Computed values

r2SCAN predicts that NaAg₇Cr₈Zr₈S₃₂ (Fmm2) has a heat of formation of -1.2 eV per atom.

HSE06+D3(BJ) gives C₁₄H₈Te₂ (P2₁/c) a heat of formation of 0.1 eV per atom.

r2SCAN predicts that intermetallic Zr₃CuGa₃ (C2/m) has a heat of formation of -0.6 eV per atom.

PBEsol gives intermetallic Nb₂MnAu₉ (P4/mmm) a heat of formation of 0.1 eV per atom.

r2SCAN gives the calcium palladium rhodium oxide CaPd₃Rh₄O₁₂ (Im-3) a heat of formation of -1.0 eV per atom.

revTPSS gives intermetallic Ce₂NbCo₂ (Immm) a heat of formation of 0.0 eV per atom.

r2SCAN+U predicts that iron(II) ultraphosphate (P-1) has a heat of formation of -2.3 eV per atom.

r2SCAN predicts that intermetallic Ta₅FeRu₆ (Immm) has a heat of formation of -0.4 eV per atom.

r2SCAN gives intermetallic Ca₃Pt₃Ga₈ (Immm) a heat of formation of -0.7 eV per atom.

r2SCAN predicts that the lanthanum titanium tantalum germanide LaTiTaGe₂ (I-4m2) has a heat of formation of -0.7 eV per atom.

r2SCAN+rVV10 gives CsK(SH)(SeH) (P2₁) a heat of formation of -0.9 eV per atom.

r2SCAN+U predicts that the ruthenium vanadium oxide Ru₂VO₆ (Pc) has a heat of formation of -1.7 eV per atom.